Simulation summary

DFT-r2SCAN run on open-framework Si (Si24) finished: unit cell volume = 520.8 Å³, number of atoms in the cell = 24